Simulation summary

Compound  Space group  Case  Theory  Result
Hf₂TaFe₅B₂  P4/mbm  -  r2SCAN meta-GGA  product of resistivity and electron mean free path along the least favourable axis 57.8 ×10⁻¹⁶ Ω m²; spin polarization of the current 2 %
Sm₂CoScO₆  P2₁/c  Co antisite on the Sc site (Co_Sc)  r²SCAN with HSE06 band edges  ZPL for capture of a valence-band hole (initial charge state -2) 3.60 eV; dFC (hole capture, initial charge state -2) 0.32 eV; average vibrational quantum for hole capture by a center of charge -2 53 meV; lower bound on the HR factor for hole capture at charge -2 6.1; classical nonradiative hole-trapping barrier (defect charge -2 before capture) 8.34 eV; emission peak energy for radiative hole capture in charge state -2 3.28 eV
Ti4Ni4In2BiSb  I-4  -1.5% biaxial strain in the (001) plane, other dimensions held  r²SCAN+SOC  strain energy per atom 7.907 meV/atom; mean in-plane normal stress in the tension-positive convention -5.024 GPa
Sr₂SnS₃F₂  Pnma  -  r2SCAN meta-GGA  Pugh ratio (K/G) 1.75; compressional wave velocity 4.59 km/s; shear wave velocity 2.61 km/s; average acoustic velocity 2.91 km/s; θ_Debye 313 K; theoretical minimum κL 0.72 W/m·K